Computed values

| crystal | space group | functional | result |
|---|---|---|---|
| Er4GaNi3 | Pmm2, no. 25 | phonons alone in r²SCAN, at 300 K | mean free path of electrons at 300 K in r2SCAN, with any correction for spin-orbit coupling 5.0 nm; phonon-limited resistivity at 300 K 47.47 μΩ cm |
| CuGe3Y2 | Fmmm, no. 69 | phonons alone in r²SCAN, at 300 K | mean free path of electrons at 300 K in r2SCAN, with any correction for spin-orbit coupling 6.1 nm; phonon-limited resistivity at 300 K in r2SCAN, with any correction for spin-orbit coupling 50.74 μΩ cm |
| CuNi2Ti | Pmmn, no. 59 | phonons alone in r²SCAN, at 300 K | mean free path of electrons at 300 K in r2SCAN, with any correction for spin-orbit coupling 9.2 nm; phonon-limited resistivity at 300 K 14.13 μΩ cm |
| Al5HfIr | P4/mmm, no. 123 | the Boltzmann equation for a metal (on r²SCAN's electron-phonon coupling, with PBEsol's spin-orbit correction) | mean free path of electrons at 300 K in r2SCAN, with any correction for spin-orbit coupling 9.2 nm; phonon-limited resistivity at 300 K 16.56 μΩ cm; resistivity at 300 K of a square wire 8 nm wide in r2SCAN, with any correction for spin-orbit coupling 25.2 μΩ cm; Drude lifetime of the electrons at 300 K in r2SCAN, with any correction for spin-orbit coupling 10.9 fs; ratio of the highest to the lowest resistivity by direction in r2SCAN, with any correction for spin-orbit coupling 1.93; phonon-limited resistivity at 300 K along the best direction in r2SCAN, with any correction for spin-orbit coupling 13.91 μΩ cm |